DFT results

Zn2SiO4-III [Pnma], vacancy on the Zn sublattice (VZn) | r2SCAN with HSE06 band edges | ZPL of the conduction-band-to-defect transition (initial charge state -1): 2.34 eV | lattice reorganization energy λ (e⁻ capture, initial q = -1): 1.19 eV | mean phonon energy of the q → q − 1 electron-capture transition with q = -1: 75 meV | lower bound on the HR factor for electron capture at charge -1: 15.9 | classical barrier for nonradiative electron capture in the -1 charge state: 0.28 eV | peak emission energy E_em for electron capture at charge -1 (if radiative): 1.15 eV
defect chalcopyrite ZnAl2Te4, F incorporated on the Te sublattice (FTe) | r2SCAN+rVV10 with HSE06 band edges | ZPL of the conduction-band-to-defect transition (initial charge state 0): 1.49 eV | lattice reorganization energy λ (e⁻ capture, initial q = 0): 1.12 eV | mean phonon energy of the q → q − 1 electron-capture transition with q = 0: 17 meV | lower bound on the HR factor for electron capture at charge 0: 66.8 | classical barrier for nonradiative electron capture in the 0 charge state: 0.03 eV
moganite (SiO2), S incorporated on the O sublattice (SO), Wyckoff position 8f (0.11, 0.16, 0.93) | r2SCAN with HSE06 band edges (remark: further charges may be stable) | ZPL of the conduction-band-to-defect transition (initial charge state +1): 6.03 eV | lattice reorganization energy λ (e⁻ capture, initial q = +1): 1.11 eV | mean phonon energy of the q → q − 1 electron-capture transition with q = +1: 84 meV | lower bound on the HR factor for electron capture at charge +1: 13.3 | classical barrier for nonradiative electron capture in the +1 charge state: 5.45 eV | peak emission energy E_em for electron capture at charge +1 (if radiative): 4.92 eV
La3CuSiS7 [P63], La vacancy | r2SCAN with HSE06 band edges (remark: further charges may be stable) | ZPL of the conduction-band-to-defect transition (initial charge state -2): 1.26 eV | lattice reorganization energy λ (e⁻ capture, initial q = -2): 0.38 eV | mean phonon energy of the q → q − 1 electron-capture transition with q = -2: 22 meV | lower bound on the HR factor for electron capture at charge -2: 17.1 | classical barrier for nonradiative electron capture in the -2 charge state: 0.50 eV | peak emission energy E_em for electron capture at charge -2 (if radiative): 0.88 eV
Er3CuSnS7 [P63], N incorporated on the S sublattice (NS), 2b position, fractional coordinates 1/3, 2/3, 0.82 | r2SCAN with HSE06 band edges (remark: further charges may be stable) | ZPL of the conduction-band-to-defect transition (initial charge state 0): 1.66 eV | lattice reorganization energy λ (e⁻ capture, initial q = 0): 0.40 eV | mean phonon energy of the q → q − 1 electron-capture transition with q = 0: 24 meV | lower bound on the HR factor for electron capture at charge 0: 16.6 | classical barrier for nonradiative electron capture in the 0 charge state: 0.98 eV | peak emission energy E_em for electron capture at charge 0 (if radiative): 1.26 eV
MgCd4Te5 [R3m], F incorporated on the Te sublattice (FTe), 3a (0, 0, 0.35) | r2SCAN+rVV10 with HSE06 band edges | ZPL (h⁺ capture at q = -1): 0.94 eV | E_rel (h⁺ capture at q = -1): 0.51 eV | average phonon energy for hole capture in charge state -1: 17 meV | classical hole capture barrier from the configuration coordinate diagram (initial charge -1): 0.09 eV | PL peak position for radiative hole capture by the -1 charge state: 0.43 eV | FWHM at 300 K of the luminescence from hole capture by a centre of charge -1: 0.39 eV
PbFCl-type NdOCl, Mg incorporated on the Nd sublattice (MgNd) | r2SCAN with HSE06 band edges (remark: further charges may be stable) | ZPL of the conduction-band-to-defect transition (initial charge state 0): 5.04 eV | lattice reorganization energy λ (e⁻ capture, initial q = 0): 1.14 eV | mean phonon energy of the q → q − 1 electron-capture transition with q = 0: 47 meV | lower bound on the HR factor for electron capture at charge 0: 24.0 | classical barrier for nonradiative electron capture in the 0 charge state: 3.36 eV | peak emission energy E_em for electron capture at charge 0 (if radiative): 3.91 eV
ZnP2S6 [C2/c], In on Zn's site | r2SCAN with HSE06 band edges (remark: further charges may be stable) | ZPL (h⁺ capture at q = -1): 1.75 eV | E_rel (h⁺ capture at q = -1): 0.54 eV | average phonon energy for hole capture in charge state -1: 34 meV | lower limit of the Huang-Rhys parameter for hole capture at q = -1: 15.9 | classical hole capture barrier from the configuration coordinate diagram (initial charge -1): 0.68 eV | PL peak position for radiative hole capture by the -1 charge state: 1.21 eV
SrY2O4 [Fd-3m], O vacancy | r2SCAN with HSE06 band edges (remark: further charges may be stable) | ZPL of the conduction-band-to-defect transition (initial charge state +2): 2.73 eV | lattice reorganization energy λ (e⁻ capture, initial q = +2): 0.83 eV | mean phonon energy of the q → q − 1 electron-capture transition with q = +2: 47 meV | lower bound on the HR factor for electron capture at charge +2: 17.6 | classical barrier for nonradiative electron capture in the +2 charge state: 1.07 eV | peak emission energy E_em for electron capture at charge +2 (if radiative): 1.89 eV
ZrSi2O6 [C2/c], interstitial Si (Si_i) | r2SCAN with HSE06 band edges | ZPL (h⁺ capture at q = +1): 4.32 eV | E_rel (h⁺ capture at q = +1): 1.68 eV | average phonon energy for hole capture in charge state +1: 52 meV | lower limit of the Huang-Rhys parameter for hole capture at q = +1: 32.5 | classical hole capture barrier from the configuration coordinate diagram (initial charge +1): 1.04 eV | PL peak position for radiative hole capture by the +1 charge state: 2.64 eV
BaSbO(BO3) [Pnma], Te incorporated on the Sb sublattice (TeSb) | r2SCAN with HSE06 band edges | ZPL of the conduction-band-to-defect transition (initial charge state 0): 2.47 eV | lattice reorganization energy λ (e⁻ capture, initial q = 0): 1.38 eV | mean phonon energy of the q → q − 1 electron-capture transition with q = 0: 48 meV | lower bound on the HR factor for electron capture at charge 0: 28.4 | classical barrier for nonradiative electron capture in the 0 charge state: 0.22 eV | peak emission energy E_em for electron capture at charge 0 (if radiative): 1.09 eV
CaMg2N2 [P-3m1], vacancy on the Ca sublattice (VCa) | r2SCAN with HSE06 band edges (remark: further charges may be stable) | ZPL of the conduction-band-to-defect transition (initial charge state -1): 2.55 eV | lattice reorganization energy λ (e⁻ capture, initial q = -1): 0.52 eV | mean phonon energy of the q → q − 1 electron-capture transition with q = -1: 55 meV | lower bound on the HR factor for electron capture at charge -1: 9.5 | classical barrier for nonradiative electron capture in the -1 charge state: 1.95 eV | peak emission energy E_em for electron capture at charge -1 (if radiative): 2.02 eV
H-LaBO3 [P21/m], F on O's site, site 4f at 0.34 0.02 0.67 | r2SCAN with HSE06 band edges | ZPL (h⁺ capture at q = -1): 4.36 eV | E_rel (h⁺ capture at q = -1): 1.49 eV | average phonon energy for hole capture in charge state -1: 82 meV | lower limit of the Huang-Rhys parameter for hole capture at q = -1: 18.1 | classical hole capture barrier from the configuration coordinate diagram (initial charge -1): 1.38 eV | PL peak position for radiative hole capture by the -1 charge state: 2.87 eV
NiAs-type BaO, Sr incorporated on the Ba sublattice (SrBa) | r2SCAN with HSE06 band edges | ZPL of the conduction-band-to-defect transition (initial charge state +1): 3.43 eV | lattice reorganization energy λ (e⁻ capture, initial q = +1): 0.89 eV | mean phonon energy of the q → q − 1 electron-capture transition with q = +1: 36 meV | lower bound on the HR factor for electron capture at charge +1: 25.1 | classical barrier for nonradiative electron capture in the +1 charge state: 1.79 eV | peak emission energy E_em for electron capture at charge +1 (if radiative): 2.53 eV
double perovskite Sr2InNbO6 [P21/c], Dy incorporated on the Sr sublattice (DySr) | r2SCAN with HSE06 band edges (remark: further charges may be stable) | ZPL (h⁺ capture at q = 0): 4.32 eV | E_rel (h⁺ capture at q = 0): 0.91 eV | average phonon energy for hole capture in charge state 0: 77 meV | lower limit of the Huang-Rhys parameter for hole capture at q = 0: 11.9 | classical hole capture barrier from the configuration coordinate diagram (initial charge 0): 3.19 eV | PL peak position for radiative hole capture by the 0 charge state: 3.41 eV
SrSnTeO6 [P312], Sn-on-Te antisite defect (SnTe) | r2SCAN with HSE06 band edges (remark: further charges may be stable) | ZPL of the conduction-band-to-defect transition (initial charge state -1): 1.93 eV | lattice reorganization energy λ (e⁻ capture, initial q = -1): 1.19 eV | mean phonon energy of the q → q − 1 electron-capture transition with q = -1: 48 meV | lower bound on the HR factor for electron capture at charge -1: 24.7 | classical barrier for nonradiative electron capture in the -1 charge state: 0.12 eV | peak emission energy E_em for electron capture at charge -1 (if radiative): 0.74 eV
beta-Ca3Al2N4, interstitial N (N_i) | r2SCAN with HSE06 band edges | ZPL of the conduction-band-to-defect transition (initial charge state 0): 1.99 eV | lattice reorganization energy λ (e⁻ capture, initial q = 0): 0.81 eV | mean phonon energy of the q → q − 1 electron-capture transition with q = 0: 79 meV | lower bound on the HR factor for electron capture at charge 0: 10.3 | classical barrier for nonradiative electron capture in the 0 charge state: 0.42 eV | peak emission energy E_em for electron capture at charge 0 (if radiative): 1.18 eV
8H-SiC [P63mc], B incorporated on the C sublattice (BC), 2b position, fractional coordinates 1/3, 2/3, 0.22 | HSE | ZPL of the conduction-band-to-defect transition (initial charge state 0): 1.92 eV | lattice reorganization energy λ (e⁻ capture, initial q = 0): 0.49 eV | mean phonon energy of the q → q − 1 electron-capture transition with q = 0: 91 meV | lower bound on the HR factor for electron capture at charge 0: 5.3 | classical barrier for nonradiative electron capture in the 0 charge state: 1.05 eV | peak emission energy E_em for electron capture at charge 0 (if radiative): 1.43 eV
geikielite (MgTiO3) [R-3], Pm on Mg's site | r2SCAN with HSE06 band edges (remark: further charges may be stable) | ZPL (h⁺ capture at q = 0): 4.21 eV | E_rel (h⁺ capture at q = 0): 0.98 eV | average phonon energy for hole capture in charge state 0: 72 meV | lower limit of the Huang-Rhys parameter for hole capture at q = 0: 13.6 | classical hole capture barrier from the configuration coordinate diagram (initial charge 0): 2.64 eV | PL peak position for radiative hole capture by the 0 charge state: 3.22 eV
La3AgSiSe7 [P63], Mn on La's site | r2SCAN with HSE06 band edges (remark: further charges may be stable) | ZPL of the conduction-band-to-defect transition (initial charge state 0): 1.88 eV | lattice reorganization energy λ (e⁻ capture, initial q = 0): 0.32 eV | peak emission energy E_em for electron capture at charge 0 (if radiative): 1.56 eV | luminescence band width at 300 K for capture of an electron by the defect with charge 0: 0.31 eV
t-Se, substitutional S (SSe) | r2SCAN+rVV10 with HSE06 band edges | ZPL (h⁺ capture at q = -2): 1.08 eV | E_rel (h⁺ capture at q = -2): 0.34 eV | average phonon energy for hole capture in charge state -2: 10 meV | lower limit of the Huang-Rhys parameter for hole capture at q = -2: 33.5 | classical hole capture barrier from the configuration coordinate diagram (initial charge -2): 0.40 eV | PL peak position for radiative hole capture by the -2 charge state: 0.74 eV
alpha-B6O, N incorporated on the O sublattice (NO) | r2SCAN with HSE06 band edges (remark: further charges may be stable) | ZPL (h⁺ capture at q = -1): 1.54 eV | E_rel (h⁺ capture at q = -1): 0.15 eV | average phonon energy for hole capture in charge state -1: 96 meV | lower limit of the Huang-Rhys parameter for hole capture at q = -1: 1.6 | PL peak position for radiative hole capture by the -1 charge state: 1.38 eV
AgBiCr2O8 [I-4], vacancy on the O sublattice (VO), Wyckoff position 8g (0.12, 0.24, 0.42) | r2SCAN with HSE06 band edges (remark: further charges may be stable; By its imaginary polar vibration the perfect crystal would distort at 0 K, and these numbers are for the undistorted form) | ZPL (h⁺ capture at q = +1): 1.63 eV | E_rel (h⁺ capture at q = +1): 0.85 eV | average phonon energy for hole capture in charge state +1: 48 meV | lower limit of the Huang-Rhys parameter for hole capture at q = +1: 17.9 | classical hole capture barrier from the configuration coordinate diagram (initial charge +1): 0.18 eV | PL peak position for radiative hole capture by the +1 charge state: 0.77 eV
post-perovskite MgGeO3, vacancy on the O sublattice (VO), Wyckoff position 8f (0, 0.37, 0.56) | r2SCAN with HSE06 band edges (remark: further charges may be stable) | ZPL (h⁺ capture at q = 0): 2.87 eV | E_rel (h⁺ capture at q = 0): 1.37 eV | average phonon energy for hole capture in charge state 0: 57 meV | lower limit of the Huang-Rhys parameter for hole capture at q = 0: 24.2 | classical hole capture barrier from the configuration coordinate diagram (initial charge 0): 0.41 eV | PL peak position for radiative hole capture by the 0 charge state: 1.50 eV